rVV10 gives monoclinic Nb$_2$Sn$_2$Te$_5$SSe$_2$ (Cm, No. 8) a cell volume of 708.2 Å³ and a number of atoms in the cell of 24.
DFT (PBEsol) gives orthorhombic La$_3$PAs$_2$ (Immm, No. 71) a cell volume of 334.7 Å³, a number of formula units Z of 2 and a volume per atom of 27.89 Å³.
DFT (r2SCAN) predicts that monoclinic yttrium tungsten carbide Y$_2$W$_2$C$_3$ (C2/m, No. 12) has a cell volume of 208.2 Å³, a number of formula units Z of 2 and a volume per atom of 14.87 Å³.
r²SCAN+D3(BJ)-ATM gives triclinic Ga$_4$Te$_3$Se$_3$ (P1, No. 1) a cell volume of 283.0 Å³ and a number of atoms in the cell of 10.